Calculated properties

* VPd3 [P63/mmc], +1.5% biaxial strain in the (0001) plane: rVV10 magnetization M 0.29 μ_B/atom
* half-Heusler BiIrHf, electron transport: HSE06 + spin-orbit coupling max. power factor/τ (T = 300 K) 0.74 ×10¹⁰ W/(m K² s), max. power factor/τ (T = 600 K) 2.9 ×10¹⁰ W/(m K² s), max. power factor/τ (T = 900 K) 6.1 ×10¹⁰ W/(m K² s)